Computed values

C<sub>9</sub>H<sub>10</sub>N<sub>2</sub> (space group P2<sub>1</sub>, No. 4); r2SCAN+rVV10; E above hull: 170 meV per atom; cohesive energy (E<sub>coh</sub>): 4.90 eV per atom; theoretical density: 1.31 g/cm3
gadolinium vanadate (100) on Cd<sub>2</sub>GeAs<sub>4</sub>(100); r2SCAN+rVV10; work of separation per unit area: 0.60 J/m^2; closest atomic contact across the interface: 2.45 angstrom; interfacial dipole energy: -0.03 eV
MgS<sub>2</sub>Zn (space group P-4m2, No. 115); PBEsol; ε(0): 7.8
Na3Ba3Sb2Bi (space group P-62m); r2SCAN; calculated E<sub>g</sub>: 1.11 eV
Hg<sub>x</sub>Pd<sub>1−x</sub>Se (x = 0.633) (space group F-43m, No. 216), random-alloy phase; r2SCAN+rVV10 (remark: The cell didn't keep the structure that is given, since its atoms moved up to 1.7 Å from their sites and it was strained by 10%, so its values are those of a distorted form); enthalpy of mixing: 29.6 meV per atom; alloy interaction parameter: 0.255 eV per shared site; theoretical density: 8.30 g/cm3; excess volume relative to Vegard's law: -5.7 %
La<sub>3</sub>Pd<sub>5</sub>Si (space group Imma, No. 74); r2SCAN; mean imaginary part of the interband dielectric function from 800 to 2500 nm: 36
Ga<sub>2</sub>Pd<sub>2</sub>PtRh (space group Pmc2<sub>1</sub>, No. 26); r2SCAN; minimum Pt–Ga interatomic distance: 2.52 angstrom; minimum Rh–Ga interatomic distance: 2.55 angstrom; minimum Pd–Ga interatomic distance: 2.56 angstrom
beta-elemental tin(411); r2SCAN+rVV10 (remark: perhaps lowered by a distortion); surface energy: 0.68 J/m^2 [measured: Sn (I41/amd): mean surface energy 0.68 J/m² (solid at melting point)]
Ag<sub>10</sub>AuPt (space group Cm, No. 8); r2SCAN-L (remark: doubtful: it includes the strain energy of another functional's geometry); formation energy from the elements: 0.00 eV per atom
chekhovichite (Bi<sub>2</sub>O<sub>11</sub>Te<sub>4</sub>), (011) face, O-terminated, with BiTeO, O and TeO beneath; r2SCAN; energy of the lowest unoccupied surface state below the CBM: 0.35 eV; azimuthally averaged tensile surface stress: 0.4 N/m
Gd<sub>2</sub>MoO<sub>6</sub> (space group I-42m, No. 121); PBEsol; a-axis lattice constant: 4.101 angstrom; lattice parameter c: 15.53 angstrom; theoretical density: 6.439 g/cm3; average distance from each atom to its closest neighbor: 2.004 angstrom
Hg<sub>2</sub>O<sub>6</sub>PdPu (space group C2/m, No. 12); r2SCAN; formation energy from the elements: -1.29 eV per atom
C<sub>3</sub>Ti<sub>7</sub> (space group R-3m, No. 166), partner: Zn(0001); r2SCAN; r2SCAN work of adhesion to Zn(0001): 2.47 J/m^2; W<sub>ad</sub>/W<sub>coh</sub> with Zn(0001) (r2SCAN): 3.17
C<sub>6</sub>H<sub>4</sub>ClN<sub>3</sub> (space group P-1, No. 2), P = 0.5 GPa; HSE06+D3(BJ); calculated E<sub>g</sub>: 3.70 eV
amorphous Hf2Si2O5N2, Pt on Si's site, mean over sites; r2SCAN (remark: the same calculation in HSE06 failed its lab check in oxides; a learned potential made the glass); (0/+) level relative to the valence band maximum: 0.66 eV; acceptor ionization energy (-/0): 1.19 eV; (2-/-) level relative to the valence band maximum: 1.60 eV; (3-/2-) level relative to the valence band maximum: 2.30 eV; (2-/0) level relative to the valence band maximum: 1.39 eV; (3-/-) level relative to the valence band maximum: 1.95 eV
NiMnO2(OH) (space group Cmc21), at 300 K; r2SCAN+U; median speed of heat-carrying phonons along the highest-κ direction: 3.4 km/s; median τ of heat-carrying phonons along the κ<sub>max</sub> direction: 7.7 ps
HfNi<sub>2</sub>Si<sub>2</sub> (space group I4/mmm, No. 139); r2SCAN; phonon-limited in-plane resistivity ρ<sub>ab</sub> at 300 K: 15.54 uOhm cm; c-axis ρ<sub>e</sub>-ph at 300 K: 8.368 uOhm cm; electron-phonon coupling parameter: 0.303; electron mean free path λ (300 K): 8.799 nm
AgGa2O2(AsO4) (space group C2/c); r2SCAN; principal component of the electric field gradient at the arsenic site: -1.14 ×10²¹ V/m²; EFG asymmetry parameter η at the As site: 0.58; magnitude of e²qQ/h at the As site: 8.58 MHz; highest As NQR frequency: 4.53 MHz
CaInPdPt (space group F-43m, No. 216); r2SCAN; formation energy from the elements: -0.73 eV per atom
LaRuNAs (space group P4/nmm), neutral La interstitial, 32-atom cell; r2SCAN; largest displacement of a host atom: 0.537 angstrom
CMoSiZr (space group R3m, No. 160), P = 3 GPa; r2SCAN; a-axis lattice constant: 3.251 angstrom; lattice parameter c: 18.77 angstrom; theoretical density: 6.590 g/cm3; average distance from each atom to its closest neighbor: 2.293 angstrom; avg. NN distance at the Zr site (3 neighbors): 2.275 angstrom
Ag<sub>2</sub>Mg (space group C2/c, No. 15); PBEsol; avg. NN distance at the Ag site (10 neighbors): 2.868 angstrom
1T-hafnium(IV) telluride; r2SCAN+rVV10; 5d orbital population per Hf atom (occupied states): 2.8; 5s orbital population per Te atom (occupied states): 1.8; mean energy of the filled tellurium 5s states measured from the Fermi level: -11.30 eV; 5p orbital population per Te atom (occupied states): 4.4; mean energy of the filled tellurium 5p states measured from the Fermi level: -2.88 eV
Ag<sub>3</sub>Co<sub>2</sub>Ti<sub>3</sub> (space group P-62m, No. 189); PBEsol; bulk modulus B<sub>0</sub>: 156 GPa